DFT results

Compound  Case  Method  Phonon frequency at which cumulative κ_lat reaches 50% of the total [1/cm]  Phonon frequency at which cumulative κ_lat reaches 90% of the total [1/cm]
rocksalt manganese(II) selenide  calculated at 300 K  DFT (r2SCAN)  66  138